First-principles data

Crystal & Symmetry & Method & Unit cell volume [Å³] & Number of atoms in the cell \\
\hline
cubic InTi$_{3}$ & Pm-3n & r2SCAN meta-GGA & 143.3 & 8 \\